Simulation summary

MACE-MPA-0 (machine-learned potential) predicts that monoclinic Ru2GeSi (space group P21) has a unit cell volume of 111.6 Å³, a number of atoms in the cell of 8 and a volume per atom of 13.95 Å³. HSE06+D3 predicts that CsNO3 (space group P31) has a unit cell volume of 783.5 Å³ and a number of formula units Z of 9. DFT-PBEsol gives SrMg3O4 (space group Pm-3m) a unit cell volume of 94.95 Å³ and a number of atoms in the cell of 8. DFT-PBEsol predicts that cubic Ta3ScC4 (space group Pm-3m) has a unit cell volume of 88.48 Å³ and a number of atoms in the cell of 8. DFT-r2SCAN gives RbSeO2F (space group Cm) a unit cell volume of 184.0 Å³ and a number of formula units Z of 2. optB88-vdW predicts that trigonal AlGaInSb3 (space group P3m1) has a unit cell volume (Z = 2) of 391.3 Å³ and a volume per atom of 32.61 Å³. r2SCAN+rVV10 predicts that orthorhombic Bi2GeO5 (space group Pnma) has a unit cell volume (32 atoms) of 445.4 Å³ and a volume per atom of 13.92 Å³. r2SCAN+rVV10 predicts that MgPdTe (space group F-43m) has a unit cell volume of 254.4 Å³, a number of atoms in the cell of 12 and a volume per atom of 21.20 Å³.